DFT results

Compound	Symmetry	System	Functional	Remark	Formation energy E$_{f}$ [eV]
MgCu$_{2}$SnTe$_{4}$	P$\bar{4}$2m, tetragonal	neutral tellurium antisite on the tin site (TeSn), 32-atom supercell, referenced to the pure elements	r²SCAN+SOC	doubtful: it includes the strain energy of another functional's geometry	1.5